We ran DFT-r2SCAN on NbO(PO4) (Pna21) (at 300 K) and found that its cutoff frequency for 90% of the phonon heat transport in 100 nm grains is 622 1/cm.

When In₅NSb₄ (R3m) is calculated with DFT-r2SCAN, the mean atomic volume is 31 Å^3/atom.

We ran DFT-r2SCAN on Ba₃InGaSi₂ (Imm2) and found that its unscreened free-electron (Drude) plasma energy is 2.16 eV, its minimum unscreened plasma energy over polarizations is 0.68 eV, its energy of the lowest-lying plasmon is 10.46 eV, its solar absorptance of an opaque sample is 59 %, its light transmittance τv of a 10 nm layer is 31 % and its energy width ΔE of the hyperbolic window is 0.27 eV.

We ran DFT-r2SCAN on Zr₃CuZn₃ (Imm2) and found that its net magnetic moment μ is 0.2 Bohr magnetons per atom.